DFT results

Compound, Symmetry, System, Theory, Result
Mg2RhAu intermetallic, P4/mmm, -, r2SCAN, EPC constant λ 0.15; proportion of the total e-ph coupling strength λ carried by the three lowest-lying branches 53 %; critical temperature for superconductivity 0.00 K; anisotropic superconducting transition temperature 0.00 K; phonon-enhanced Sommerfeld coefficient 2.7 mJ/(K² mol of formula units); spin-summed density of states at the Fermi energy 0.25 per eV per atom
LaRbSSe, R3m, at 600 kelvin, r2SCAN+rVV10, a-axis lattice thermal conductivity of a single 100 nm grain 1.5 W m⁻¹ K⁻¹; lattice contribution to the thermal conductivity along b within one grain of size 100 nm 1.5 W m⁻¹ K⁻¹; lattice thermal conductivity along the c axis within a single 100 nm grain 0.72 W m⁻¹ K⁻¹